NbTaAl2O8 (Cm)
functional: r²SCAN
unit cell volume: 285.4 Å³
number of formula units Z: 2